Sc2In2AlN5 in Imm2 was studied in SevenNet-0 (machine-learned potential), where its volume of the conventional unit cell equals 232.4 Å³ and its number of formula units Z equals 2. Within MACE-MPA-0 (machine-learned potential), NaBaZrBiO6 in F-43m is found to have a volume of the conventional unit cell of 602.7 Å³ and a number of atoms in the cell of 40. Within DFT-r2SCAN, YCoAsO in P4/nmm is found to have a volume of the conventional unit cell of 122.4 Å³ and a number of atoms in the cell of 8. Zr4TaN4 in I4/m was studied in DFT-PBEsol, where its volume of the conventional unit cell (Z = 2) equals 228.6 Å³. Within DFT (LDA), Ba4HfZr3O12 in Im-3m is found to have a volume of the conventional unit cell (40 atoms) of 572.5 Å³. Within DFT-r2SCAN, Lu3Pt2 in R-3 is found to have a volume of the conventional unit cell (hexagonal axes) of 1019 Å³ and a number of formula units Z of 9. Hf4Mo in R-3m was studied in DFT-HSE06, where its volume of the conventional unit cell (hexagonal axes, 15 atoms) equals 312.5 Å³. Within r²SCAN+rVV10, Mo3Ir3Si in P63/m is found to have a volume of the conventional unit cell of 201.6 Å³, a number of formula units Z of 2 and a volume per atom of 14.40 Å³. Within r²SCAN+rVV10, TaNb4N5 in R-3m is found to have a volume of the conventional unit cell (hexagonal axes) of 327.2 Å³ and a number of formula units Z of 3. RbKI2 in R-3m was studied in r²SCAN+rVV10, where its volume of the conventional unit cell (hexagonal axes) equals 549.1 Å³ and its number of atoms in the cell equals 12. Within DFT-PBE, zinc telluride (ZnTe) is found to have a volume of the conventional unit cell of 235.9 Å³ and a number of formula units Z of 4. NbO(PO4) in I-4m2 was studied in DFT-r2SCAN, where its volume of the conventional unit cell equals 164.2 Å³ and its number of atoms in the cell equals 14. rock-salt tin antimonide in Fm-3m was studied in DFT-r2SCAN, where its volume of the conventional unit cell equals 231.6 Å³ and its number of atoms in the cell equals 8. Within DFT-r2SCAN, OsBe3 in I4/mmm is found to have a volume of the conventional unit cell (8 atoms) of 75.68 Å³. Fe3GeS4O in P-6m2 was studied in DFT-PBE, where its volume of the conventional unit cell (Z = 1) equals 153.3 Å³. Within DFT-PBEsol, C15 HfW2 in Fd-3m is found to have a volume of the conventional unit cell of 429.3 Å³ and a number of formula units Z of 8. Ag3B5O9 in P212121 was studied in DFT-r2SCAN, where its volume of the conventional unit cell (68 atoms) equals 698.4 Å³. Hf2PtNi in Amm2 was studied in r²SCAN+rVV10, where its volume of the conventional unit cell (8 atoms) equals 138.2 Å³ and its volume per atom equals 17.27 Å³. Within SevenNet-0 (machine-learned potential), NiPt in Pm-3m is found to have a volume of the conventional unit cell (2 atoms) of 26.58 Å³ and a volume per atom of 13.29 Å³. CsKHgO2 in I4mm was studied in DFT-PBEsol, where its volume of the conventional unit cell (10 atoms) equals 246.6 Å³ and its volume per atom equals 24.66 Å³. Cu2ZnSiS2Te2 in Fmm2 was studied in DFT-PBEsol, where its volume of the conventional unit cell (Z = 4) equals 688.0 Å³ and its volume per atom equals 21.50 Å³. Within PBE+U, EuFe4Ga4Al4 in I4/mmm is found to have a volume of the conventional unit cell of 392.3 Å³ and a number of formula units Z of 2. cubic perovskite barium stannate was studied in r²SCAN+D3(BJ), where its volume of the conventional unit cell (5 atoms) equals 70.36 Å³. ZrOsAl in Amm2 was studied in DFT-r2SCAN, where its volume of the conventional unit cell equals 406.8 Å³, its number of atoms in the cell equals 24 and its volume per atom equals 16.95 Å³.